DFT results

According to r2SCAN, Y4NiRh [C2/c] has an Y 4d partial density of states at the Fermi level per eV per Y atom of 0.98, a Ni 3d partial density of states at the Fermi level per eV per Ni atom of 0.26 and a Rh 4d partial density of states at the Fermi level per eV per Rh atom of 0.26.

At the r2SCAN+rVV10 level, Fm-3m Al(111) on P2/c NiWO4(120) (remark: this method failed a lab check: work of separation) shows a work per unit area to separate the interface into two free surfaces of 1.02 J m-2.

At the r2SCAN level, tungsten monohydride (WH) [P6_3/mmc] shows a DOS(EF) of 0.29 per eV per atom.

According to OFR2, Bi2RuFeO6 [P4/mmm] (at 20 GPa) has a N(E) within ~0.2 eV of EF of 0.425 states/eV per atom, a spin polarization near EF of -53.63 % and a max. atomic spin moment ms of 3.285 μ_B.

At the r2SCAN level, the (110) surface of MoIr3Al2 [P4/mmm] (8.1 Å film) shows an average distance from each atom to its closest neighbor of 2.538 Å, a height difference between the highest and lowest nuclei in the film of 6.526 Å and a shortest interatomic distance of 2.456 Å.

According to r2SCAN, BaIr2Ga3 [Cmcm] has an unscreened free-electron (Drude) plasma energy of 3.34 eV, a lowest of the three principal unscreened plasma energies of 3.20 eV, a lowest plasmon energy of 12.21 eV, a negative of the ratio of the real to the imaginary part of the permittivity at 633 nm of 0.44, a solar absorptivity of the opaque material of 43 % and a visible transmittance T_vis at a film thickness of 10 nm of 37 %.

At the r2SCAN level, Ti4Ni3Pd2 [C2/m] shows a Vzz(Pd) of -6.27 ×10²¹ V/m², a palladium electric field gradient (EFG) asymmetry parameter of 0.88, a Pd quadrupolar coupling constant CQ (absolute value) of 100 MHz and a frequency of the uppermost Pd NQR line of 27.0 MHz.

At the r2SCAN level, LaTeSe2O [P4/nmm] (under biaxial strain of +1.5% in the (001) plane) shows a volume per atom of 24.4 Å^3/atom.

At the rev-vdW-DF2 level, a neutral v_W center (site 3 of 3) in NbW3S5Se3 [P3m1] (supercell of 36 atoms) shows a N(E) within ~0.4 eV of EF of 0.394 states/eV per atom.

At the r2SCAN level, Sc2Rh3Au3 [Pmmm] shows an ε″ (interband, 0.5 eV) of 49, an ε″ (interband, 0.75 eV) of 25, an ε″ (interband, 1 eV) of 14, an ε″ (interband, 1.25 eV) of 18, an ε″ (interband, 1.5 eV) of 21 and an ε″ (interband, 2 eV) of 36.

According to optB86b-vdW, La2YRhPd2Sn3 [Amm2] (remark: doubtful: it includes the strain energy of another functional's geometry) has a ΔEf of -0.97 eV/atom.

According to r2SCAN + SOC, holes in the valence band of CuIn2AsS2 [I-4m2] (remark: The undoped crystal's own electrons and holes change the coefficient by 10 μV/K or more up to 10¹⁹ per cm³ at 300 K, up to 10²⁰ at 600 K and up to 10²⁰ at 900 K, and the second set's often at heavier doping and lower temperature too. Those values, of which some even have their sign reversed, hang on the overlap, and on giving electrons and holes the same relaxation time. r2SCAN can close a real gap) has a S (300 K, doping 1e+20 cm⁻³) of 166 μV K⁻¹ and a S (300 K, doping 1e+21 cm⁻³) of 80 μV K⁻¹.